With r2SCAN+rVV10, we obtain for C20H8CoN6S8 [P-1] a cell volume of 579.2 Å³ and a number of atoms in the cell of 43.

With rVV10, we obtain for C5Sb4 [R3c] a cell volume (hexagonal axes, 54 atoms) of 997.9 Å³.

With PBEsol+D3(BJ), we obtain for chalcopyrite magnesium silicon phosphide a conventional cell volume (Z = 4) of 322.9 Å³ and a volume per atom of 20.18 Å³.

With DFT-PBEsol, we obtain for Ba2SrCu3As3 [R32] a unit cell volume (hexagonal axes, 54 atoms) of 1259 Å³.

With DFT-PBEsol, we obtain for AgAu₂Nb [R3m, No. 160] a volume of the unit cell (hexagonal axes) of 204.5 Å³, a number of atoms in the cell of 12 and a volume per atom of 17.04 Å³.

Calculations on CCaGaRu₂ [Cmcm, No. 63] with DFT-r2SCAN yield a unit cell volume (Z = 4) of 316.2 Å³ and a volume per atom of 15.81 Å³.

Calculations on Pa3O4N2Br [R-3m] with DFT-PBE yield a unit cell volume (hexagonal axes, Z = 3) of 462.6 Å³.

With DFT-PBEsol, we obtain for NiSi (nickel monosilicide) [P2₁/c, No. 14] a unit cell volume (8 atoms) of 92.54 Å³.

Calculations on AsHf₂ [P6̄2m, No. 189] with r2SCAN+SOC yield a volume of the conventional unit cell of 171.1 Å³ and a number of formula units Z of 3.

Calculations on Eu₂IrLiO₆ [P2₁/c, No. 14] with DFT-r2SCAN yield a unit cell volume of 235.4 Å³ and a number of formula units Z of 2.

Calculations on Si₈TaTi₆Zr [Pmm2, No. 25] with DFT-r2SCAN yield a cell volume (16 atoms) of 240.9 Å³ and a volume per atom of 15.06 Å³.

With r2SCAN+U, we obtain for Fe₂Li₃Ni₂O₈ [P1̄, No. 2] a volume of the conventional unit cell (15 atoms) of 139.7 Å³ and a volume per atom of 9.310 Å³.

With DFT-r2SCAN, we obtain for Nb₂Sb₃Ta [Imm2, No. 44] a unit cell volume (24 atoms) of 509.2 Å³ and a volume per atom of 21.22 Å³.

Calculations on HfAl [P-6m2] with DFT-PBE yield a conventional cell volume (2 atoms) of 39.31 Å³.

With DFT-r2SCAN, we obtain for AsFePd [Pm, No. 6] a cell volume of 138.3 Å³, a number of atoms in the cell of 9 and a volume per atom of 15.37 Å³.

Calculations on B₂NP [Pmn2₁, No. 31] with PET-OMat-S (machine-learned potential) yield a unit cell volume (8 atoms) of 69.29 Å³.

With DFT-PBEsol, we obtain for Ag6In [C2/m] a unit cell volume (14 atoms) of 241.8 Å³.

With LAK, we obtain for GeInSbTe₃ [P3m1, No. 156] (remark: doubtful: it relaxed to a cell whose proportions differ from the given one's by over 8%) a cell volume V (6 atoms) of 212.8 Å³.

Calculations on C₆H₈N₂O₂ [P2₁/c, No. 14] with PET-OMat-S+D3(BJ) (machine-learned potential) (remark: doubtful: it relaxed to a cell whose proportions differ from the given one's by over 8%) yield a cell volume V (Z = 2) of 313.4 Å³.

Calculations on GeMgO₈P₂ [C2/m, No. 12] with SCAN+rVV10 yield a unit-cell volume of 245.6 Å³, a number of atoms in the cell of 24 and a volume per atom of 10.23 Å³.

With DFT-r2SCAN, we obtain for O₅Pb₃ [Cmce, No. 64] a conventional cell volume of 1952 Å³, a number of formula units Z of 16 and a volume per atom of 15.25 Å³.

Calculations on CaSSeSn [Pmm2, No. 25] with DFT-r2SCAN yield a unit cell volume of 103.0 Å³ and a number of formula units Z of 1.

Calculations on TiCoSi [Pnma] with DFT-PBEsol yield a cell volume of 151.6 Å³, a number of formula units Z of 4 and a volume per atom of 12.63 Å³.

Calculations on BO₃RbSr [P6₃/mmc, No. 194] with DFT-r2SCAN yield a volume of the conventional unit cell of 187.8 Å³ and a number of formula units Z of 2.

Calculations on BaSnGe2 [Cmcm] with PET-OMAD-S (machine-learned potential) yield a volume of the unit cell of 427.3 Å³, a number of formula units Z of 4 and a volume per atom of 26.71 Å³.

With DFT-r2SCAN, we obtain for Al₂O₇Si₂ [P2₁/c, No. 14] a cell volume of 228.6 Å³ and a number of formula units Z of 2.

With DFT-PBE, we obtain for WC-type hafnium nitride a volume of the conventional unit cell of 24.18 Å³, a number of formula units Z of 1 and a volume per atom of 12.09 Å³.

Calculations on As₄B₂In₃P [Imm2, No. 44] with DFT-PBEsol yield a unit cell volume (Z = 2) of 420.4 Å³.

Calculations on Cl₇NaTi₂ [P2₁/m, No. 11] with r2SCAN+U+rVV10 yield a unit cell volume of 507.6 Å³ and a number of atoms in the cell of 20.

Calculations on V2Mn2Fe11Ge5 [R-3m] with DFT-PBE yield a volume of the conventional unit cell (hexagonal axes) of 696.6 Å³ and a number of atoms in the cell of 60.

With r2SCAN+U, we obtain for F₂Li₃MnO₈P₂V [P1̄, No. 2] a cell volume of 180.4 Å³, a number of atoms in the cell of 17 and a volume per atom of 10.61 Å³.

With DFT-PBEsol, we obtain for Ga₆N₅P [P3m1, No. 156] a unit cell volume (Z = 1) of 151.2 Å³.